compound & symmetry & theory & energy above the hull (EAH) [meV atom⁻¹] & crystal binding energy relative to isolated atoms [eV/atom] & ρ [g/cm3] & ΔEf with SOC [eV/atom] \\
\hline
PaMn2Na3Te6 & #12 & r²SCAN+rVV10 & 8 & 3.61 & 5.63 & -0.931 \\